DFT results

δ-Ni5Ga3 was studied in TPSS, where its unit cell volume (16 atoms) equals 184.7 Å³.